DFT results

The (010) surface of RuRh2Co2Al5 (Cm) (4.1 Å film) was studied in PET-OMat-S (machine-learned potential), where its surface energy equals 2.05 J/m2.